Calculated properties

Hf2FePtSb2 in I-42d
functional: DFT (r2SCAN)
cell volume per atom: 19.9 Å3/atom

Na2CdZn3AlGaSe8 in P1
functional: MACE-MPA-0 (machine-learned potential)
cell volume per atom: 26.4 Å3/atom

triclinic niobium trisulfide, +0.8% isotropic strain within the (001) plane
functional: HSE06+D3
cell volume per atom: 19.3 Å3/atom

Ti6HfNb2In3 in Cmmm
functional: DFT-PBEsol
cell volume per atom: 18.1 Å3/atom